DFT results

With G₀W₀@r2SCAN (with r2SCAN's spin-orbit coupling added), we obtain for monoclinic Sc$_3$CsTe$_5$ in No. 12 a calculated minimum direct band gap (G0W0+SOC) of 1.44 eV and a calculated E$_g$,dir − E$_g$ (G0W0+SOC) of 0.15 eV. With G₀W₀@r2SCAN, we obtain for chalcopyrite MgSiP2 in I-42d a calculated minimum direct band gap (G0W0+SOC) of 2.34 eV and a calculated E$_g$,dir − E$_g$ (G0W0+SOC) of 0.00 eV. Calculations on monoclinic Cd$_2$Mg$_2$Te$_3$Se in No. 5 with G₀W₀@r2SCAN (with r2SCAN's spin-orbit coupling added) yield a calculated minimum direct band gap (G0W0+SOC) of 2.62 eV and a calculated E$_g$,dir − E$_g$ (G0W0+SOC) of 0.00 eV.